formula, space group, functional, result
Cu2GaInS4, "I-42m, #121", r²SCAN, mean Bader basin volume (Cu) 13.9 Å³; mean Bader basin volume (In) 18.5 Å³; mean Bader basin volume (Ga) 12.7 Å³; mean Bader basin volume (S) 24.9 Å³
Ag3Au2Sr3, "Cmcm, #63", r²SCAN, mean Bader basin volume (Sr) 20.8 Å³; mean Bader basin volume (Ag) 29.5 Å³; mean Bader basin volume (Au) 31.7 Å³
Tl2CrTi2S6, P-1, r²SCAN, mean Bader basin volume (Tl) 29.0 Å³; mean Bader basin volume (Cr) 9.6 Å³; mean Bader basin volume (Ti) 9.2 Å³; mean Bader basin volume (S) 25.6 Å³
Ga2LaNiRh, "P4/nmm, #129", r²SCAN, mean Bader basin volume (La) 21.0 Å³; mean Bader basin volume (Ni) 17.1 Å³; mean Bader basin volume (Rh) 19.6 Å³; mean Bader basin volume (Ga) 16.0 Å³
O2SnSr, "Pmmn, #59", r²SCAN+rVV10, mean Bader basin volume (Sr) 17.3 Å³; mean Bader basin volume (Sn) 29.5 Å³; mean Bader basin volume (O) 17.6 Å³
VNCl4, P-1, r²SCAN+U+rVV10, mean Bader basin volume (V) 8.1 Å³; mean Bader basin volume (N) 14.2 Å³; mean Bader basin volume (Cl) 27.8 Å³
Mo3Np2Si4, "P21/c, #14", r²SCAN, mean Bader basin volume (Np) 19.4 Å³; mean Bader basin volume (Mo) 16.3 Å³; mean Bader basin volume (Si) 16.3 Å³
AgCsGa2I8, "P-3, #147", r²SCAN+rVV10, mean Bader basin volume (Cs) 42.0 Å³; mean Bader basin volume (Ag) 20.9 Å³; mean Bader basin volume (Ga) 15.5 Å³; mean Bader basin volume (I) 47.3 Å³
AuNbPd, "Pnma, #62", r²SCAN, mean Bader basin volume (Nb) 13.6 Å³; mean Bader basin volume (Pd) 16.5 Å³; mean Bader basin volume (Au) 18.9 Å³
NZr3, "R-3c, #167", r²SCAN, mean Bader basin volume (Zr) 20.2 Å³; mean Bader basin volume (N) 12.3 Å³
NiSn8Sr2, "P4/mmm, #123", r²SCAN, mean Bader basin volume (Sr) 18.5 Å³; mean Bader basin volume (Ni) 15.8 Å³; mean Bader basin volume (Sn) 29.3 Å³
Pt4Ta3, "I4/mmm, #139", r²SCAN, mean Bader basin volume (Ta) 13.6 Å³; mean Bader basin volume (Pt) 18.6 Å³